r2SCAN meta-GGA gives ZnAuCa2 (#38) a shortest Au–Zn bond length of 2.66 Å, a shortest Ca–Zn bond length of 3.13 Å and a shortest Ca–Au bond length of 3.15 Å.